crystal  symmetry  functional  cell volume per atom [Å^3/atom]
Nb2 Si5 W4  #72  r²SCAN  14.6